Simulation summary

Within r²SCAN, NaCuPaS3 (Cmcm, #63) is found to have a VBM-referenced center of mass of the occupied S 3p partial DOS of -4.03 eV.
Within r2SCAN+rVV10, Rb2NaYbBr6 (Fm-3m) is found to have a VBM-referenced center of mass of the occupied Br 4p partial DOS of -1.21 eV.